At the r2SCAN+U level, La3Mn2Sb3O14 (space group No. 166) shows a unit cell volume (hexagonal axes, Z = 3) of 883.1 Å³ and a volume per atom of 13.38 Å³.
At the GGA-PBEsol level, AlMoIrRh (space group No. 47) shows a unit cell volume (4 atoms) of 56.97 Å³.